Calculated properties

CCSD(T) embedded in RPA+ run on zincblende ZnS, Br hopping between interstitial positions, q = -1 (remark: this method missed its lab check) finished: energy barrier for migration in three dimensions = 0.37 eV
r²SCAN+U run on ZnMn3O7 (space group R-3), at 600 K finished: κ-weighted median phonon group velocity for transport along the most conductive direction = 3.6 km s⁻¹, median lifetime of phonons carrying heat along the best-conducting direction = 12 ps